Compound & Symmetry & Method & Remark & Result \\
\hline
AgCuAl2Se4 & I-42m & r2SCAN with HSE06 band edges & only lower bounds & p-type doping limit above the VBM -0.27 eV; n-type doping limit below the CBM 0.83 eV \\
Sr2CaPdPt8 & R-3m & r2SCAN meta-GGA & - & principal component of the electric field gradient at the calcium site 3.55 ×10²¹ V/m²; asymmetry parameter η of the Ca EFG tensor 0.00 \\